Crystal  Symmetry  Method  Energy of formation [eV per atom]
monoclinic PdRh₂Se₄  C2/m, monoclinic  r2SCAN  -0.4
orthorhombic Co₃NiV₂Si₆  Fmm2, orthorhombic  PET-OMat-S (machine-learned potential)  -0.5
BaSrZn2Sn2  P-3m1  r2SCAN  -0.6
FeIr2  Immm  r2SCAN  0.0
rhombohedral SrCa₂Cu₂Si₂  R-3m, rhombohedral  r2SCAN  -0.4
NaSmCoTaO6  Pmn21  r2SCAN  -2.7
TiBi  P63/mmc  r2SCAN  -0.2
monoclinic C₁₂H₁₄AgF₆N₆Sb  C2/c, monoclinic  r²SCAN+rVV10  -0.5